{"formula": "calcite-type CoCO3", "xc": "PET-OMat-S (machine-learned potential)", "remark": "not the ground state", "conventional cell volume (hexagonal axes) [Å³]": 290.5, "number of formula units Z": 6}
{"formula": "Ta2N", "sg": "I4_1/amd, #141", "xc": "r2SCAN meta-GGA", "conventional cell volume (12 atoms) [Å³]": 157.8}
{"formula": "MnGa4O8", "sg": "C2/m, #12", "xc": "r2SCAN+U", "conventional cell volume (26 atoms) [Å³]": 282.4}
{"formula": "MnPd2Ga4", "sg": "P42/mmc", "xc": "r2SCAN meta-GGA", "conventional cell volume [Å³]": 214.3, "number of atoms in the cell": 14, "volume per atom [Å³]": 15.31}